{"formula": "NaCe(CO3)2", "sg": "Pmc21", "xc": "DFT-r2SCAN", "remark": "the magnetic order is undecided", "total spin moment [μB/formula unit]": 1.0}
{"formula": "monoclinic Ca3MoO6", "sg": "P2_1/c, no. 14", "xc": "DFT-HSE06", "magnetic moment [μB/formula unit]": 0.00}
{"formula": "tetragonal Ga3PrZn", "sg": "I4mm, no. 107", "xc": "DFT-r2SCAN", "remark": "4f moments left out", "total spin moment [μB per formula unit]": 0.00}
{"formula": "orthorhombic BiCu3S3", "sg": "P2_12_12_1, no. 19", "xc": "DFT-r2SCAN", "net moment per formula unit [μB]": 0.00}
{"formula": "PdNi2", "sg": "C2/m", "xc": "OFR2", "remark": "another spin order may be lower", "magnetic moment [μB per formula unit]": 1.75}
{"formula": "orthorhombic GdO3V", "xc": "r2SCAN+SOC", "remark": "not the ground state", "total spin moment per formula unit [μB]": 8.97}
{"formula": "orthorhombic Ce3O8Th", "sg": "Cmmm, no. 65", "xc": "DFT-r2SCAN", "total spin moment [μB/formula unit]": 0.00}
{"formula": "trigonal Bi2CaMg2", "sg": "P-3m1, no. 164", "xc": "DFT-r2SCAN", "magnetic moment [μB/formula unit]": 0.00}
{"formula": "ZnPt2Ru3O12", "sg": "P-421m", "xc": "DFT-r2SCAN", "magnetic moment [μB/formula unit]": 0.00}
{"formula": "monoclinic Cr2HfO5", "sg": "C2/c, no. 15", "xc": "PBE+U", "remark": "another spin order may be lower", "net moment [μB/formula unit]": 6.0}
{"formula": "orthorhombic Ca2GeRh4Sb", "sg": "Pmn2_1, no. 31", "xc": "DFT-r2SCAN", "net magnetic moment [μB per formula unit]": 0.00}
{"formula": "cubic SmZn2", "sg": "Fd-3m, no. 227", "xc": "DFT-r2SCAN", "remark": "4f moments left out", "total magnetization [μB per formula unit]": 0.00}
{"formula": "SrLaAsS", "sg": "R3m", "xc": "r2SCAN+rVV10", "magnetic moment [μB/formula unit]": 0.00}
{"formula": "trigonal O6SbSnTl", "sg": "P312, no. 149", "xc": "DFT-r2SCAN", "magnetic moment per formula unit [μB]": 0.00}
{"formula": "monoclinic O2ScSr", "sg": "P2_1/m, no. 11", "xc": "r2SCAN+rVV10", "net moment [μB/formula unit]": 0.00}
{"formula": "trigonal AlCuMg3Te5", "sg": "P3m1, no. 156", "xc": "r2SCAN+rVV10", "total magnetic moment per formula unit [μB]": 0.00}
{"formula": "orthorhombic terbium manganite", "xc": "r2SCAN+D4", "remark": "in its own antiferromagnetic order; 4f moments left out", "net moment [μB/formula unit]": 0.00}
{"formula": "rhombohedral ErLiSe2", "sg": "R-3m, no. 166", "xc": "DFT-PBE", "remark": "other calculations of this phase find no net moment", "net moment per formula unit [μB]": 2.95}
{"formula": "orthorhombic B3BeHf2", "sg": "Pmm2, no. 25", "xc": "DFT-r2SCAN", "magnetic moment [μB per formula unit]": 0.00}
{"formula": "InB", "sg": "P-3m1", "xc": "DFT-r2SCAN", "total magnetization [μB per formula unit]": 0.00}
{"formula": "LuAg3Br6", "sg": "R-3", "xc": "r2SCAN+rVV10", "net magnetic moment [μB per formula unit]": 0.00}
{"formula": "tetragonal manganese distannide", "sg": "I4/mcm, no. 140", "xc": "r2SCAN+rVV10", "total spin moment [μB/formula unit]": 0.00}
{"formula": "PaMn2", "sg": "Cmcm", "xc": "DFT-r2SCAN", "total spin moment per formula unit [μB]": 2.11}
{"formula": "tetragonal thallium monotelluride", "sg": "I4/mcm, no. 140", "xc": "DFT-PBE", "net moment [μB/formula unit]": 0.00}
{"formula": "monoclinic Cl6MnRbTl2", "sg": "P2_1/c, no. 14", "xc": "r2SCAN+U+rVV10", "magnetic moment [μB per formula unit]": 4.0}
{"formula": "monoclinic O48OsSi16Sn7", "sg": "P2, no. 3", "xc": "DFT-r2SCAN", "remark": "the magnetic order is undecided", "net moment [μB/formula unit]": 2.00}
{"formula": "tetragonal GaNi2Si3", "sg": "P-4m2, no. 115", "xc": "DFT-r2SCAN", "magnetic moment per formula unit [μB]": 0.00}
{"formula": "trigonal CaMg2O8P2", "sg": "P-3, no. 147", "xc": "DFT-r2SCAN", "total spin moment [μB per formula unit]": 0.00}
{"formula": "tetragonal FeMnV2", "sg": "P4/mmm, no. 123", "xc": "optB88-vdW", "total spin moment [μB/formula unit]": 0.52}
{"formula": "CsNaPtP2", "sg": "Cmcm", "xc": "r2SCAN+rVV10", "total spin moment per formula unit [μB]": 0.00}
{"formula": "orthorhombic Ga3N4Tc", "sg": "Pmn2_1, no. 31", "xc": "DFT-r2SCAN", "net moment per formula unit [μB]": 0.00}
{"formula": "Zr7Pb3C4H4", "sg": "P-3m1", "xc": "DFT-PBEsol", "net magnetic moment [μB per formula unit]": 0.00}